Computed values

Ba<sub>6</sub>CoSc<sub>2</sub>Ta<sub>3</sub>O<sub>18</sub> (P-3m1) was studied in r2SCAN+rVV10, where its volume of the conventional unit cell (Z = 1) equals 401.1 Å³.
Within r²SCAN, HfTi<sub>2</sub>N<sub>3</sub> (P6<sub>3</sub>/mmc) is found to have a cell volume of 246.0 Å³ and a number of formula units Z of 4.
Within r²SCAN, LaAuPb (P6<sub>3</sub>mc) is found to have a conventional cell volume (6 atoms) of 164.0 Å³.
Within r²SCAN, Lu<sub>2</sub>OCl<sub>4</sub> (Pnna) is found to have a unit cell volume of 748.2 Å³, a number of atoms in the cell of 28 and a volume per atom of 26.72 Å³.
Bi<sub>3</sub>SbTe<sub>6</sub> (Pm) was studied in PBE+D3, where its unit cell volume (10 atoms) equals 347.0 Å³.
SrTh<sub>3</sub>As<sub>4</sub> (Pmmm) was studied in r2SCAN+rVV10, where its volume of the unit cell equals 221.5 Å³ and its number of atoms in the cell equals 8.
Within SevenNet-0 (machine-learned potential), Zr<sub>2</sub>RuSi<sub>3</sub> (P6<sub>3</sub>/mmc) is found to have a unit cell volume of 184.5 Å³, a number of formula units Z of 2 and a volume per atom of 15.37 Å³.
Ge<sub>7</sub>Si (P3m1) was studied in PBEsol, where its cell volume equals 180.3 Å³ and its number of formula units Z equals 1.